First-principles data

When Li₃Pa₃USe₈ (space group R3̄m) is calculated with DFT-r2SCAN, the volume of the conventional unit cell (hexagonal axes, Z = 3) is 1150 Å³ and the volume per atom is 25.56 Å³.
We ran r2SCAN+D4 on WMoO₆ (space group P4mm) and found that its cell volume is 111.5 Å³ and its number of formula units Z is 1.
When La₂Sb (space group I4/mmm) is calculated with DFT-PBE, the volume of the unit cell is 396.6 Å³ and the number of atoms in the cell is 12.
When CaAl2TiO6 (space group R32) is calculated with DFT-r2SCAN, the conventional cell volume (hexagonal axes, Z = 3) is 288.8 Å³.
When Ag₂PHSe₄ (space group P1) is calculated with DFT-r2SCAN, the unit-cell volume (Z = 1) is 182.7 Å³ and the volume per atom is 22.84 Å³.
When Fe₁₂As₅ (space group R32) is calculated with DFT-r2SCAN, the conventional cell volume (hexagonal axes) is 663.5 Å³ and the number of formula units Z is 3.
When zinc-blende ZnS (space group F-43m) is calculated with DFT-HSE06, the unit cell volume is 159.7 Å³ and the number of formula units Z is 4.
When IrZn₂Ge (space group P6₃/mmc) is calculated with DFT-PBEsol, the cell volume V is 122.2 Å³, the number of formula units Z is 2 and the volume per atom is 15.27 Å³.